Computed values

Task: estimate the PBE result for Na4TaSb3O12 in P-1.
Answer: ΔEf -1.84 eV/atom